Calculated properties

We ran HISS on monoclinic Pb2Rb2S3 in C2/m, no. 12 and found that its unit cell volume is 475.9 Å³ and its number of atoms in the cell is 14.